Calculated properties

At the WC level, Mg1 Sc1 Si8 Zr6 (C2, No. 5) shows a volume of the conventional unit cell of 559.9 Å³ and a number of atoms in the cell of 32.